With HSE06, we obtain for Na₂C₂O₄N₈·3H₂O (C2, #5) an electronic permittivity of 2.77, a refractive index of 1.66, a birefringence of 0.616, a reflectance below the gap of 0.062 and an electronic polarisability of 22.9 Å³ per formula unit. With r2SCAN with HSE06 band edges, we obtain for a vacant Ba site in Ba₃NF₃ (P2₁/m, #11) (2e Wyckoff site, (x, y, z) = (0.22, 0.25, 0.92)) (remark: further charges may be stable) a zero phonon line (electron capture at charge -1) of 1.52 eV, a relaxation energy (electron capture at charge -1) of 0.62 eV, a mean phonon energy (electron capture at charge -1) of 31 meV, a lower bound on the Huang Rhys factor (electron capture at charge -1) of 20.2, a classical barrier to nonradiative capture (electron capture at charge -1) of 0.32 eV and an emission peak if radiative (electron capture at charge -1) of 0.90 eV. Calculations on Na₂CdMnBr₆ (R3, #146) with r2SCAN+U+rVV10 shifted to the HSE06 gap yield a refractive index at long wavelengths of 1.89, an electronic permittivity of 3.58, a refractive index at 589 nm of 1.95, a birefringence at long wavelengths of 0.003, a birefringence at 589 nm of 0.006 and a Abbe number of 22. With r2SCAN+rVV10, we obtain for ordered TlBr₀.₂Cl₀.₈ (R3̄m, #166) a mean electron mass of 0.35 electron masses. Calculations on Ti₃SnB (P6₃/mmc, #194) with r2SCAN yield a nearest neighbours (Ti–B) of 2.17 Å and a nearest neighbours (Ti–Sn) of 3.00 Å. With r2SCAN+SOC, we obtain for n-type conduction in LaLuO₃ (R3̄c, #167) (remark: The electrons are so heavy that they may hop rather than move in bands, which the calculation assumes) a Seebeck coefficient at 600 K (doping 1e+18 per cm³) of -862 μV/K, a Seebeck coefficient at 600 K (doping 1e+19 per cm³) of -664 μV/K, a Seebeck coefficient at 600 K (doping 1e+20 per cm³) of -466 μV/K and a Seebeck coefficient at 600 K (doping 1e+21 per cm³) of -267 μV/K. Calculations on ordered Mg₀.₅Cd₀.₅Se (P3m1, #156) with r2SCAN yield a r2SCAN gap without the coupling of 1.68 eV. Calculations on Cu₃Si₂ (R3̄m, #166) with r2SCAN yield an energy of formation of 0.1 eV per atom. With r2SCAN, we obtain for CaSnSb₂S₆ (C2/c, #15) a volume of 27 Å³ per atom. With r2SCAN+rVV10, we obtain for Cs2OsO5 (Fmm2) a mean Bader charge (Cs) of 0.91 e, a mean Bader charge (Os) of 2.84 e and a mean Bader charge (O) of -0.93 e. Calculations on CaCo2As2 (I4/mmm) with r2SCAN yield a vibrational free energy (50 K) of 34 meV/atom, a vibrational free energy (100 K) of 32 meV/atom, a vibrational free energy (200 K) of 16 meV/atom, a vibrational free energy (298 K) of -11 meV/atom, a vibrational free energy (600 K) of -135 meV/atom and a vibrational free energy (1000 K) of -358 meV/atom. Calculations on CrRu₂Ir (Cmcm, #63) with r2SCAN yield a shear modulus of 161 GPa and a Young's modulus of 402 GPa.